First-principles data

Q: What does r²SCAN give for MgSnF6 (magnesium hexafluorostannate) in R-3?
A: The theoretical slope of the minimum direct gap vs. ln(V/V_0) is -1.54 eV and the hydrostatic bulk modulus is 17.1 GPa.